DFT results

Within BEEF-vdW, Pt5S3Se5Te2 (P3m1) is found to have a conventional cell volume of 351.1 Å³ and a number of formula units Z of 1. Within r²SCAN, V2Hg2C (No. 164) is found to have a conventional cell volume (Z = 1) of 74.75 Å³. Within PET-MAD-S 1.6 (machine-learned potential), NbTiIr4 (No. 216) is found to have a unit cell volume of 383.2 Å³, a number of formula units Z of 4 and a volume per atom of 15.97 Å³. Within PET-OMat-S (machine-learned potential), InGaPAs (No. 25) is found to have a volume of the conventional unit cell of 100.3 Å³, a number of formula units Z of 1 and a volume per atom of 25.07 Å³. Within PBEsol+D3(BJ), GeF4 (I-43m) is found to have a unit-cell volume (Z = 2) of 150.1 Å³ and a volume per atom of 15.01 Å³. Mn3Pt34O40 (No. 139) was studied in r2SCAN+U, where its volume of the conventional unit cell equals 1971 Å³, its number of atoms in the cell equals 154 and its volume per atom equals 12.80 Å³. Zr2Pd4ZnAl (P-3m1) was studied in PBEsol, where its cell volume V (8 atoms) equals 133.4 Å³. MnIrSn (No. 216) was studied in HSE06, where its unit cell volume equals 234.8 Å³, its number of atoms in the cell equals 12 and its volume per atom equals 19.57 Å³.